{"compound": "S3SeSi2", "space_group": "No. 8", "system": "O substitutional on S (O_S) (site 1 of 3), 16.7% O", "method": "HSE12s+SOC", "computed largest energy gap near the Fermi level [eV]": 3.997, "computed highest occupied to lowest unoccupied eigenvalue gap [eV]": 3.997}